First-principles data

Formula	Space group	Case	Method	Remark	Result
orthorhombic AmPN₃	#20	-	r2SCAN	-	Am-6d N(EF) per eV per Am atom 0.021; Am-5f N(EF) per eV per Am atom 0.36; P-3p N(EF) per eV per P atom 0.005; N-2p N(EF) per eV per N atom 0.052
Pt4Au2Si7	C2/m	-	r2SCAN	-	Im ε_inter at ħω = 3 eV 15; Im ε_inter at ħω = 5 eV 8.1
monoclinic Cu₃Ni₂RhO₆	#12	-	r2SCAN+U	-	average atomic basin volume of copper from Bader analysis 14.2 Å³; average atomic basin volume of nickel from Bader analysis 8.2 Å³; average atomic basin volume of rhodium from Bader analysis 10.7 Å³; average atomic basin volume of oxygen from Bader analysis 10.5 Å³
orthorhombic BeZnGa₄SnGeP₈	#31	-	r2SCAN	-	shear modulus μ 56 GPa; elastic modulus 137 GPa
Pd9In2Sn	P-3m1	-	PET-OMat-S (machine-learned potential)	-	E_f -0.47 eV/atom
CuAu(101) on CaMoO4(001) (scheelite structure)	-	-	r2SCAN+rVV10	this method failed a lab check: a work of adhesion's change between two substrates	ideal work of separation 0.50 J/m²; metal–substrate work of adhesion Wa (not exceeding 2σ_metal) 0.50 J/m²; wetting angle 130 °
SnSb₂Te₄/In2Se3-oct van der Waals heterostructure	-	-	r2SCAN+rVV10 with HSE06 band edges	unreliable, as it has next to no gap; this method failed a lab check: barrier for holes	hole barrier from In₂Se₃-oct into SnSb₂Te₄ -1.695 eV
orthorhombic CaP₄O₁₁	#64	Ca self-interstitial (Caᵢ), at the chemical potential limit most favorable to the defect	r2SCAN with HSE06 band edges	further charges may be stable	midgap formation energy 2.63 eV